First-principles data

According to r²SCAN+rVV10, LaAuSn in P6₃mc has a unit cell volume (6 atoms) of 155.5 Å³. At the HSE06+D3 level, Sb₄STe₅ in Cm shows a unit cell volume of 624.7 Å³ and a number of formula units Z of 2. According to EAM (force field), Fe₂PtCo in Pmmm has a unit cell volume of 47.76 Å³, a number of formula units Z of 1 and a volume per atom of 11.94 Å³. At the r²SCAN+D3(BJ) level, VPt₄S₃Se₇ in P3m1 shows a unit cell volume of 303.3 Å³ and a number of atoms in the cell of 15. At the PBEsol level, Pb₂ZrSnO₆ in I4mm shows a unit cell volume of 281.1 Å³ and a number of atoms in the cell of 20. According to r²SCAN, MgSc₂SiN₄ in I-42m has a unit cell volume of 201.2 Å³ and a number of atoms in the cell of 16. At the r²SCAN level, molybdenum diiodide in Cmce shows a unit cell volume of 2730 Å³ and a number of formula units Z of 24. At the r²SCAN level, CsNaLi2(N3)4 in C2/m shows a unit cell volume of 469.8 Å³ and a number of formula units Z of 2.